First-principles data

formula; symmetry; theory; result
H4Si3O4; P2_1; r2SCAN+D4; "density 1.87 g/cc; ΔE vs. competing phases 37 meV per atom"
Nb3Mo5; Im-3m; r2SCAN; "density 9.60 g/cc; ΔE vs. competing phases 10 meV per atom; cohesive energy per atom 6.02 eV atom⁻¹; density of states at the Fermi level 0.49 per eV per atom"